formula & symmetry & method & result \\
\hline
Ge2 Rh2 Yb1 & I4/mmm & r²SCAN & unit-cell volume 175.0 Å³; number of atoms in the cell 10 \\
Nb1 Sn2 & I4/mcm & r²SCAN & volume of the conventional unit cell 269.5 Å³; number of formula units Z 4; volume per atom 22.46 Å³ \\